{"formula": "AgCoI4", "sg": "I-4", "xc": "r2SCAN+U+rVV10", "magnetisation [T]": 0.12, "spin polarisation at Fermi level [%]": 59}
{"formula": "Rh2CdIn3", "sg": "Fmmm", "xc": "mBEEF", "density of states within about 0.2 eV of the Fermi level [states/eV per atom]": 0.429}
{"formula": "As2Ba3O8", "sg": "R-3m, No. 166", "case": "oxygen self-interstitial, under the most favorable growth conditions for the defect", "xc": "r2SCAN with HSE06 band edges", "remark": "further charges may be stable", "formation energy with Fermi level in mid gap [eV]": 2.40}
{"formula": "I3NbO", "sg": "C2, No. 5", "case": "substitutional bromine impurity at the iodine site (site 3 of 3), doped with 5.56% bromine", "xc": "DSH", "computed widest gap near the Fermi level [eV]": 1.922, "computed gap between filled and empty levels [eV]": 1.922}
{"formula": "BCLi", "sg": "P63/mmc, No. 194", "xc": "r²SCAN", "bulk modulus [GPa]": 159}
{"formula": "Cs2Pb2S2Te", "sg": "C2/m, No. 12", "xc": "r2SCAN+rVV10 shifted to the HSE06 gap", "computed onset above band gap [eV]": 0.41, "onset of direct absorption at 10 per μm [eV]": 2.11, "efficiency of an ideal solar cell 0.5 μm thick by direct absorption [%]": 18.2}
{"formula": "Y3Si2", "sg": "P4/mbm", "xc": "r²SCAN", "remark": "the magnetic order is undecided", "largest atomic moment [μB]": 0.12, "magnetisation [T]": 0.07, "size of the spin polarisation at Fermi level [%]": 16}
{"formula": "HfO2", "sg": "Pca21, No. 29", "case": "substitutional boron impurity at the hafnium site", "xc": "r2SCAN with HSE06 band edges", "emission width at 300 K (electron capture at charge 0) [eV]": 0.69}
{"formula": "Sr2TiO3F2", "sg": "P4/nmm", "xc": "r²SCAN", "vibrational free energy (50 K) [meV/atom]": 55, "vibrational free energy (100 K) [meV/atom]": 52, "vibrational free energy (200 K) [meV/atom]": 41, "vibrational free energy (298 K) [meV/atom]": 20, "vibrational free energy (600 K) [meV/atom]": -81, "vibrational free energy (1000 K) [meV/atom]": -271}
{"formula": "Al3C3Cr4Y2", "sg": "C2/c, No. 15", "xc": "r²SCAN", "remark": "metallic, and in good metals electrons carry most of the heat", "bulk over shear modulus": 1.21, "longitudinal sound speed [km/s]": 7.24, "transverse sound speed [km/s]": 4.54, "mean sound speed [km/s]": 5.00, "Debye temperature [K]": 620, "minimum lattice thermal conductivity [W/(m K)]": 1.6}
{"formula": "CuIn2LiSe4", "sg": "I-4, No. 82", "xc": "r2SCAN+rVV10", "electrons per atom (filled shells, Cu 3d)": 9.8, "band centre from the valence band top (filled shells, Cu 3d) [eV]": -1.30, "electrons per atom (filled shells, In 5s)": 1.0, "band centre from the valence band top (filled shells, In 5s) [eV]": -6.37, "electrons per atom (filled shells, In 5p)": 1.6, "electrons per atom (filled shells, Se 4p)": 4.7}
{"formula": "Cu2RbSb2Y", "sg": "P-3m1, No. 164", "xc": "r2SCAN+rVV10", "mean Bader charge (Rb) [e]": 0.75, "mean Bader charge (Y) [e]": 1.74, "mean Bader charge (Cu) [e]": -0.29, "mean Bader charge (Sb) [e]": -0.95}
{"formula": "O14S2Te2Yb2Zn", "sg": "P-1, No. 2", "xc": "HSE", "computed least direct gap [eV]": 4.51}
{"formula": "AgAsBa2", "sg": "R-3m, No. 166", "xc": "PET-MAD-S 1.6 (machine-learned potential)", "elastic constant C44 [GPa]": 16.95, "Poisson's ratio (Hill average)": 0.280, "longitudinal speed of sound in a polycrystal [km/s]": 2.971, "transverse speed of sound in a polycrystal [km/s]": 1.643, "elastic Debye temperature [K]": 160.7}
{"formula": "Ga5La3O14Zr", "sg": "P321, No. 150", "xc": "r²SCAN", "elastic constant (C11) [GPa]": 183, "elastic constant (C12) [GPa]": 101, "elastic constant (C13) [GPa]": 100, "elastic constant (C33) [GPa]": 254, "elastic constant (C44) [GPa]": 49.2, "elastic constant (C14) [GPa]": -7.0}
{"formula": "BiGaTe3", "sg": "P21/m", "xc": "r2SCAN+rVV10", "energy above hull [meV/atom]": 110, "cohesive energy [eV/atom]": 2.83, "density [g/cm³]": 6.01, "formation energy with spin-orbit coupling [eV/atom]": -0.174}
{"formula": "O3PtSr", "sg": "P63mc, No. 186", "xc": "r²SCAN", "density [g/cm³]": 7.57}
{"formula": "orthorhombic BeSiN2", "sg": "Pna21", "xc": "r²SCAN", "energy of formation [eV per atom]": -1.4}
{"formula": "W2Si", "sg": "I4/mcm", "xc": "r²SCAN", "shear modulus [GPa]": 147, "Young's modulus [GPa]": 378}
{"formula": "C13H10AgF3N4O3S", "sg": "P-1, No. 2", "xc": "r2SCAN+rVV10", "mean Bader basin volume (F) [Å³]": 15.2}
{"formula": "I2S2Zr", "sg": "P-1, No. 2", "case": "freestanding sheet, 2-layer", "xc": "rVV10", "cleavage energy [J/m²]": 0.3}
{"formula": "Hf2CrN3", "sg": "Immm", "case": "+0.75% biaxial strain in the (001) plane", "xc": "HSE", "net moment [μB per atom]": 0.5}
{"formula": "C14H28Cu2O20", "sg": "P-1, No. 2", "xc": "r2SCAN+rVV10", "site moments (Cu) [μB]": 0.73}
{"formula": "C6H4O2NBr", "sg": "P-1", "xc": "r2SCAN+rVV10", "electron density of states mass [m_e]": 5.4, "effective density of conduction states at 300 K [per cm³]": 3.2e+20, "distance to the next conduction band [eV]": 0.08, "hole mass [m_e]": 2.9, "hole density of states mass [m_e]": 6.4, "effective density of valence states at 300 K [per cm³]": 4e+20}